DFT results

Within r2SCAN, Rh2Pd2SbAs in P4mm is found to have a states at Fermi level with spin-orbit coupling of 0.14 per eV per atom.
Within r2SCAN, FeNiSb6 in C2/m is found to have a states at Fermi level with spin-orbit coupling of 0.004 per eV per atom.
PrDyYb2S6 in P21/m was studied in r²SCAN+rVV10, where its states at Fermi level with spin-orbit coupling equals 0.53 per eV per atom.
Be$_2$SnAs$_3$ (beryllium tin arsenide) in No. 9 was studied in r2SCAN, where its states at Fermi level with spin-orbit coupling equals 0.33 per eV per atom.